Computed values

Formula & Space group & Functional & Result \\
\hline
GeSiO₄ & No. 65 & vdW-DF & conventional cell volume 110.9 Å³; number of atoms in the cell 12; volume per atom 9.238 Å³ \\
Ba₂AuInCl₈ & No. 99 & PBE+D3(BJ) & volume of the unit cell (Z = 1) 347.9 Å³ \\
Ca₂TiCrO₆ & No. 123 & PBE & unit cell volume 112.3 Å³; number of formula units Z 1; volume per atom 11.23 Å³ \\
VMoGe₄ & No. 67 & PBEsol & volume of the conventional unit cell 349.6 Å³; number of atoms in the cell 24 \\
Ru₃ZnAl₄ & No. 47 & PBEsol & cell volume 107.1 Å³; number of formula units Z 1; volume per atom 13.39 Å³ \\
Nb₄Cu & No. 69 & r2SCAN & volume of the conventional unit cell (20 atoms) 335.9 Å³; volume per atom 16.79 Å³ \\
TiVO₂ & No. 194 & HSE06 & unit cell volume (8 atoms) 77.44 Å³ \\
ScTiNi₂P₂ & No. 11 & r2SCAN & unit-cell volume 156.8 Å³; number of formula units Z 2; volume per atom 13.07 Å³ \\
Sr2AuSb & Fm-3m & PET-OMAD-S (machine-learned potential) & volume of the conventional unit cell (16 atoms) 466.2 Å³ \\
Rb₂Mo₃AuAs₃ & No. 11 & r²SCAN+rVV10 & unit-cell volume (18 atoms) 450.5 Å³; volume per atom 25.03 Å³ \\
Al₃B₃P₄As₂ & No. 156 & LDA & volume of the unit cell 193.9 Å³; number of formula units Z 1; volume per atom 16.16 Å³ \\
Tl₄WO₅ & No. 41 & r2SCAN & volume of the conventional unit cell (40 atoms) 975.2 Å³ \\